First-principles data

- UOs2Si2 (space group I4/mmm): r2SCAN field gradient Vzz (Si) 1.39 ×10²¹ V/m², field gradient's asymmetry (Si) 0.08
- orthorhombic Pd₂SrSb (space group Pna2₁): r2SCAN field gradient Vzz (Sr) 3.65 ×10²¹ V/m², field gradient's asymmetry (Sr) 0.53, quadrupole coupling size (Sr) 26.9 MHz, highest NQR line (Sr) 4.38 MHz, field gradient Vzz (Sb) 14.1 ×10²¹ V/m², field gradient's asymmetry (Sb) 0.42
- orthorhombic URhRbSe₃ (space group Cmcm): r2SCAN+rVV10 field gradient Vzz (Rb) 3.30 ×10²¹ V/m², field gradient's asymmetry (Rb) 0.33, quadrupole coupling size (Rb) 10.7 MHz, highest NQR line (Rb) 5.43 MHz, field gradient Vzz (Rh) -10.3 ×10²¹ V/m², field gradient's asymmetry (Rh) 0.62
- tetragonal Al₄Pt₃RhY₂ (space group P4̄m2): r2SCAN field gradient Vzz (Y) 3.50 ×10²¹ V/m², field gradient's asymmetry (Y) 0.04, field gradient Vzz (Rh) 3.55 ×10²¹ V/m², field gradient's asymmetry (Rh) 0.00
- SrCrIrP2 (space group I-4m2): r2SCAN field gradient Vzz (Sr) -3.23 ×10²¹ V/m², field gradient's asymmetry (Sr) 0.00, quadrupole coupling size (Sr) 23.8 MHz, highest NQR line (Sr) 3.97 MHz, field gradient Vzz (Cr) 2.12 ×10²¹ V/m², field gradient's asymmetry (Cr) 0.00
- argyrodite-type Ag₈SiS₆ (space group Pna2₁): r2SCAN field gradient Vzz (Si) 0.59 ×10²¹ V/m², field gradient's asymmetry (Si) 0.51
- hexagonal ZrMg₁₄Y (space group P6̄m2): r2SCAN field gradient Vzz (Y) 5.90 ×10²¹ V/m², field gradient's asymmetry (Y) 0.00, field gradient Vzz (Zr) 4.63 ×10²¹ V/m², field gradient's asymmetry (Zr) 0.00, quadrupole coupling size (Zr) 19.7 MHz, highest NQR line (Zr) 5.91 MHz
- tetragonal SnIn₂Y (space group I4̄m2): r2SCAN field gradient Vzz (Y) -0.81 ×10²¹ V/m², field gradient's asymmetry (Y) 0.00, field gradient Vzz (Sn) -7.86 ×10²¹ V/m², field gradient's asymmetry (Sn) 0.00
- monoclinic AlMg₂Si (space group P2₁/m): r2SCAN field gradient Vzz (Al) -1.32 ×10²¹ V/m², field gradient's asymmetry (Al) 0.73, quadrupole coupling size (Al) 4.68 MHz, highest NQR line (Al) 1.29 MHz, field gradient Vzz (Si) -1.17 ×10²¹ V/m², field gradient's asymmetry (Si) 0.89
- orthorhombic CaV₂O₁₀P₂ (space group Fdd2): r2SCAN+U field gradient Vzz (Ca) 3.23 ×10²¹ V/m², field gradient's asymmetry (Ca) 0.44, quadrupole coupling size (Ca) 3.19 MHz, highest NQR line (Ca) 0.669 MHz, field gradient Vzz (V) -1.84 ×10²¹ V/m², field gradient's asymmetry (V) 0.95
- tetragonal NiYP₂ (space group I4̄m2): r2SCAN field gradient Vzz (Y) -0.22 ×10²¹ V/m², field gradient's asymmetry (Y) 0.00, field gradient Vzz (Ni) 0.71 ×10²¹ V/m², field gradient's asymmetry (Ni) 0.00, quadrupole coupling size (Ni) 2.78 MHz, highest NQR line (Ni) 1.39 MHz
- NaCdInCl6 (space group P-31c): r2SCAN+rVV10 field gradient Vzz (In) 0.38 ×10²¹ V/m², field gradient's asymmetry (In) 0.00, quadrupole coupling size (In) 7.12 MHz, highest NQR line (In) 1.19 MHz, field gradient Vzz (Cl) -10.8 ×10²¹ V/m², field gradient's asymmetry (Cl) 0.70